Calculated properties

r2SCAN meta-GGA run on NbTa4Ti5 (C2/m, monoclinic) finished: volume of the conventional unit cell (20 atoms) = 353.8 Å³
PET-OMat-S (machine-learned potential) run on B2 TaRu (Pm-3m, cubic) finished: cell volume = 31.89 Å³, number of formula units Z = 1, volume per atom = 15.94 Å³
r²SCAN+rVV10 run on TlAg2RhCl8 (P2/m) finished: volume of the unit cell = 280.6 Å³, number of atoms in the cell = 12
r2SCAN meta-GGA run on ZnPdSc (Cmcm, orthorhombic) finished: volume of the unit cell (Z = 4) = 204.7 Å³
PBE0-1/3 run on LiCuIn2Te2Se2 (Fmm2) finished: volume of the conventional unit cell (Z = 4) = 901.5 Å³
r2SCAN meta-GGA run on Sn2PtMg (R-3m, rhombohedral) finished: cell volume V (hexagonal axes, Z = 6) = 550.6 Å³, volume per atom = 22.94 Å³
r2SCAN meta-GGA run on Mn2Ba2AsP3 (Imm2, orthorhombic) finished: unit cell volume = 381.8 Å³, number of atoms in the cell = 16
HSE06 hybrid DFT run on Ti2Hf4Si3Ge (Amm2, orthorhombic) finished: cell volume V = 346.2 Å³, number of atoms in the cell = 20
r²SCAN+U run on CuV2N2H6O6 (P2/c, monoclinic) finished: cell volume (34 atoms) = 347.5 Å³, volume per atom = 10.22 Å³
GFN1-xTB (tight binding) run on Mo6SbSe8 (R-3) finished: conventional cell volume (hexagonal axes) = 948.2 Å³, number of atoms in the cell = 45
vdW-DF-C09 run on C10HgMn2O10 (P-1, triclinic) finished: unit cell volume = 320.6 Å³, number of formula units Z = 1
PET-MAD-S 1.6 (machine-learned potential) run on Ti2CGa MAX phase (P63/mmc, hexagonal) finished: cell volume (Z = 2) = 109.1 Å³
DFT (PBEsol) run on Sc8C5H3 (P-4m2, tetragonal) finished: volume of the unit cell (16 atoms) = 197.0 Å³, volume per atom = 12.31 Å³
r²SCAN+U run on AgNiF4 (P2/c) finished: unit-cell volume (Z = 2) = 153.0 Å³
DFT (PBEsol) run on Pb2Ti4O9Cl2 (C2/m) finished: volume of the conventional unit cell (Z = 2) = 492.4 Å³, volume per atom = 14.48 Å³
PBE+D3(BJ) run on ReNbS2Se2 (P3m1, trigonal) finished: unit cell volume (6 atoms) = 113.6 Å³
r2SCAN meta-GGA run on A15 IrCr3 finished: unit cell volume (8 atoms) = 97.66 Å³, volume per atom = 12.21 Å³
BEEF-vdW run on CaC4O4 (I41/amd, tetragonal) finished: cell volume (Z = 4) = 508.4 Å³
MACE-MPA-0 (machine-learned potential) run on fluorite-type ScH2 (Fm-3m) finished: unit cell volume (12 atoms) = 108.2 Å³, volume per atom = 9.013 Å³
r2SCAN meta-GGA run on B2 TlTm finished: volume of the unit cell = 51.70 Å³, number of atoms in the cell = 2
EAM (force field) run on Al3Mo4Ti (I4/mmm, tetragonal) finished: unit cell volume (Z = 2) = 279.7 Å³, volume per atom = 17.48 Å³
r2SCAN meta-GGA run on ZrSc2O (Cmmm, orthorhombic) finished: unit cell volume = 141.0 Å³, number of formula units Z = 2
r2SCAN meta-GGA run on HfAg3NaTe4 (P-43m, cubic) finished: conventional cell volume = 293.3 Å³, number of formula units Z = 1
r2SCAN meta-GGA run on TiTa35InSi17C18 (P3m1) finished: volume of the unit cell = 992.9 Å³, number of atoms in the cell = 72